* alpha-PtI4: r²SCAN with spin–orbit coupling valence spin splitting 0.00 meV, valence spin splitting coefficient α 0.00 eV Å, conduction spin splitting 0.00 meV, conduction spin splitting coefficient α 0.00 eV Å
* CdZn3Se4 (P-43m): r2SCAN meta-GGA mean static permittivity 9.8, mean polar phonon 29 meV, mean phonon 18 meV
* tetragonal MgGeP2 (P-4m2), at 300 K: r2SCAN meta-GGA median free path (heat carriers) 100 nm, median speed (heat carriers) 3.2 km/s, median lifetime (heat carriers) 29 ps
* Ca3SiO5 (P63mc): r2SCAN meta-GGA calculated non-polar reference's band gap 1.95 eV
* trigonal Ge3TeSe2 (P3m1), at 300 K: r²SCAN+rVV10 median free path (heat carriers) 7.8 nm, median speed (heat carriers) 1.7 km/s, median lifetime (heat carriers) 4.6 ps
* rhombohedral intermetallic BaPt2Au (R-3m): r2SCAN meta-GGA bulk modulus 78 GPa
* tetragonal intermetallic ScInSn2 (P4/mmm): r2SCAN meta-GGA quadrupole coupling size (In) 263 MHz, highest NQR line (In) 43.8 MHz, field gradient Vzz (Sn) 11.5 ×10²¹ V/m², field gradient's asymmetry (Sn) 0.00
* hexagonal BN, Ru replacing B: HSE06 hybrid DFT (remark: further charges may be stable) transition level above valence band (+1/0) 1.84 eV, transition level below conduction band (+1/0) 3.68 eV, transition level above valence band (0/-1) 3.21 eV, transition level below conduction band (0/-1) 2.31 eV, transition level above valence band (-1/-2) 5.30 eV